DFT results

Q: What does hybrid DFT (HSE06) give for AuAlS2 (Cmme)?
A: The calculated 1L band gap is 4.08 eV.

Q: What does r²SCAN+rVV10 give for ZrGeSe3S (Cmc21)?
A: The calculated 1L band gap is 1.33 eV and the calculated smallest direct gap of the isolated layer is 1.37 eV.

Task: estimate the hybrid DFT (HSE06) result for NaAg2IrBr8 (P-1).
Answer: calculated 1L band gap 0.98 eV

Q: What does hybrid DFT (HSE06) give for Cu2SnCl6 (R-3)?
A: The calculated 1L band gap is 2.21 eV.

Q: What does hybrid DFT (HSE06) give for zirconium triselenide (P21/m)?
A: The calculated 1L band gap is 1.31 eV.

Q: What does hybrid DFT (HSE06) give for Cd3VCl8 (R-3m)?
A: The calculated 1L band gap is 3.52 eV.

Task: estimate the r²SCAN+rVV10 result for Ni5SnSe2 (I4/mmm).
Answer: calculated 1L band gap 0.00 eV

Task: estimate the hybrid DFT (HSE06) result for Tl2(SeO3)3 (P21/c).
Answer: calculated 1L band gap 3.99 eV

Q: What does hybrid DFT (HSE06) give for C8H7KO2S (P21/c)?
A: The calculated 1L band gap is 4.37 eV.

Task: estimate the hybrid DFT (HSE06) result for SrEuI4 (P2/m).
Answer: calculated 1L band gap 3.44 eV

Q: What does hybrid DFT (HSE06) give for MgAsSe3 (R-3)?
A: The calculated 1L band gap is 2.41 eV.

Q: What does hybrid DFT (HSE06) give for Eu2TeI2 (R-3m)?
A: The calculated 1L band gap is 2.00 eV.

Task: estimate the hybrid DFT (HSE06) result for GaRhF6 (C2/m).
Answer: calculated 1L band gap 4.14 eV

Task: estimate the hybrid DFT (HSE06) result for gallium selenide (P63/mmc).
Answer: calculated 1L band gap 2.99 eV

Task: estimate the r²SCAN+rVV10 result for RaRe2O8 (P-3m1).
Answer: calculated 1L band gap 4.94 eV and calculated energy gap of an isolated layer including spin–orbit effects 4.85 eV

Task: estimate the hybrid DFT (HSE06) result for tantalum ditelluride (P63/mmc) (layer: kind 2 of 2).
Answer: calculated 1L band gap 0.57 eV

Q: What does hybrid DFT (HSE06) give for MgInF3 (C2/m)?
A: The calculated 1L band gap is 3.80 eV.

Q: What does hybrid DFT (HSE06) give for Gd2CCl2 (P-3m1)?
A: The calculated 1L band gap is 1.53 eV.

Task: estimate the r²SCAN+rVV10 result for ZrNbSe4 (C2/m).
Answer: calculated 1L band gap 0.00 eV

Task: estimate the hybrid DFT (HSE06) result for Li2HfI6 (R-3).
Answer: calculated 1L band gap 3.15 eV